Simulation summary

calcium iodide (R-3m) | DFT (LDA) | volume of the unit cell (hexagonal axes): 336.5 Å³ | number of atoms in the cell: 9
RaCr2Bi2 (I4/mmm) | DFT (PBEsol) | volume of the unit cell: 281.0 Å³ | number of formula units Z: 2 | volume per atom: 28.10 Å³
Hg4SiGe3Te4 (P3m1) | rVV10 | volume of the unit cell: 356.0 Å³ | number of atoms in the cell: 12
FePt2Ni9 (P4/mmm) | DFT (PBE) | volume of the unit cell (Z = 1): 142.2 Å³
Sn3Ge3Si2 (P3m1) | optB88-vdW | volume of the unit cell: 220.5 Å³ | number of formula units Z: 1 | volume per atom: 27.56 Å³
ZrTiBr2 (P3m1) | PBE+D3(BJ) | volume of the unit cell (4 atoms): 89.69 Å³
La2PtSe (Cmcm) | DFT (r2SCAN) | volume of the unit cell (16 atoms): 435.5 Å³ | volume per atom: 27.22 Å³
CdHg4S5 (I-4) | Stillinger-Weber (force field) | volume of the unit cell: 501.4 Å³ | number of formula units Z: 2 | volume per atom: 25.07 Å³
Ca2V3S5 (P42/m) | DFT (r2SCAN) | volume of the unit cell: 374.8 Å³ | number of formula units Z: 2
Al2SeS (P-6m2) | PET-MAD-S 1.6+D3(BJ) (machine-learned potential) | volume of the unit cell: 187.2 Å³ | number of formula units Z: 2
Si2BAs (I-42d) | DFT (r2SCAN) | volume of the unit cell (16 atoms): 259.4 Å³ | volume per atom: 16.21 Å³
C6H6N2OS2 (P2_1) | rVV10 | volume of the unit cell (34 atoms): 381.7 Å³
Al3InN4 (P3m1) | RPBE | volume of the unit cell: 96.56 Å³ | number of atoms in the cell: 8 | volume per atom: 12.07 Å³
TiNiAs (P6_3/mmc) | HSE12s | volume of the unit cell: 80.52 Å³ | number of formula units Z: 2
Bi3SbSTe5 (P1) | PET-OMat-S+D3(BJ) (machine-learned potential) | volume of the unit cell: 320.1 Å³ | number of atoms in the cell: 10
Hf2CuAl3 (Cm) | DFT (PBEsol) | volume of the unit cell (12 atoms): 199.6 Å³
Cr3Ni7 (C2/m) | DFT (r2SCAN) | volume of the unit cell (20 atoms): 222.2 Å³
GeTi3O8 (C2/m) | DFT (r2SCAN) | volume of the unit cell (Z = 2): 243.3 Å³
AlGa3N4 (P-43m) | PET-OMat-S (machine-learned potential) | volume of the unit cell: 91.75 Å³ | number of formula units Z: 1
Na3YCr2S6 (C2/m) | DFT (r2SCAN) | volume of the unit cell (24 atoms): 466.6 Å³ | volume per atom: 19.44 Å³
Pd4Au3Bi (I4/mmm) | r²SCAN+rVV10 | volume of the unit cell: 536.0 Å³ | number of atoms in the cell: 32
CoPdPt7 (Fmm2) | EAM (force field) | volume of the unit cell (36 atoms): 522.6 Å³
MoTaS2Se2 (P3m1) | DFT (LDA) | volume of the unit cell (6 atoms): 112.9 Å³
Na2CaCuF6 (P2_1/c) | r²SCAN+U | volume of the unit cell (20 atoms): 257.4 Å³
alpha-titanium silicocarbide | DFT (r2SCAN) | volume of the unit cell (12 atoms): 144.1 Å³
molybdenum(VI) oxide-II | r²SCAN+rVV10 | volume of the unit cell (8 atoms): 98.41 Å³
YInN2 (P4/mmm) | PET-OMat-S (machine-learned potential) | volume of the unit cell: 56.13 Å³ | number of formula units Z: 1
beryllium sulphate (I-4) | DFT (PBEsol) | volume of the unit cell: 142.3 Å³ | number of atoms in the cell: 12
V2Se (P4/nmm) | r²SCAN+D3(BJ) | volume of the unit cell (Z = 2): 92.70 Å³
LiOH·H2O (C2/m) | optB86b-vdW | volume of the unit cell: 220.6 Å³ | number of formula units Z: 4
W3Pd2GeSi3 (Fmm2) | DFT (PBE) | volume of the unit cell (Z = 4): 542.6 Å³ | volume per atom: 15.07 Å³
AgSbS (Pnma) | r²SCAN+rVV10 | volume of the unit cell: 319.1 Å³ | number of atoms in the cell: 12